| formula | space group | system | functional | remark | result |
|---|---|---|---|---|---|
| Rb3Cd2O4 | C2/m | - | DFT-r2SCAN | - | energy above the convex hull 101 meV/atom; cohesive energy of the solid 2.88 eV/atom; electronic density of states at the Fermi level N(EF) 0.43 per eV per atom; bare electronic specific heat coefficient γ 9.00 mJ/(mol K²); ρ_calc 4.70 g/cc |
| Ti3Cu2O | P4132 | (001) surface, 5.0 Å film | PBEsol+DMFT | - | γ 17.124 mJ/(mol K²) |
| BeCuSeTe | Cc | - | PBEsol+DMFT | - | γ 5.192 mJ/(mol K²) |
| melt-quenched amorphous Ta78Ni22 | - | - | DFT-r2SCAN | a learned potential made the glass; some cells are partly ordered | density of states N(EF) 0.84 per eV per atom; band-structure Sommerfeld coefficient γ_band 2.4 ×10⁻⁴ k_B/K per atom |